Within DFT (r2SCAN), orthorhombic Mg10SrZn2 (Fmmm, #69) is found to have a DOS at E_F of 0.37 per eV per atom. rhombohedral Cu3Mg2Pt (R-3m, #166) was studied in DFT (r2SCAN), where its modulus of the copper nuclear quadrupole coupling e²Qq/h equals 43.6 MHz and its maximum copper nuclear quadrupole resonance (NQR) frequency equals 22.0 MHz. Within DFT (r2SCAN), AgMnSe2 (Pm) is found to have an electron band mass of 0.79 m₀. Within r2SCAN+rVV10, cubic Br6Fr2InTl (Fm-3m, #225) is found to have a mean Bader effective charge Q_B of Fr of 0.88 e, a mean Bader effective charge Q_B of Tl of 0.69 e, a mean Bader effective charge Q_B of In of 1.51 e and a mean Bader effective charge Q_B of Br of -0.66 e. monoclinic BFe2La2Si2 (C2/m, #12) was studied in DFT (r2SCAN), where its resistivity × MFP, worst axis equals 118 ×10⁻¹⁶ Ω m². monoclinic Ca2NaO6Re (P21/c, #14) was studied in DFT (r2SCAN), where its electron band mass equals 1.90 m₀. A Ga substitutional on Zn (4-fold site) in orthorhombic Au2SrZn2 (Cmme, #67) (1 of 12 replaced) was studied in SG4, where its density of states within about 0.4 eV of the Fermi energy equals 0.433 states/eV per atom. orthorhombic Ag2Fe (Pnma, #62) (cell parameters taken from FePd2) was studied in DFT (PBEsol), where its average nearest-neighbour interatomic distance equals 2.542 angstrom and its average of the 12 shortest interatomic distances from the Ag site equals 2.701 angstrom.